DFT results

r2SCAN predicts that triclinic lanthanum magnesium chromium oxide La$_2$MgCrO$_6$ (P$\bar{1}$) has a volumetric mass density of 6.36 g/cc, an energy above the convex hull of competing phases of -8 meV atom⁻¹ and an E$_{coh}$ per atom of 6.20 eV per atom.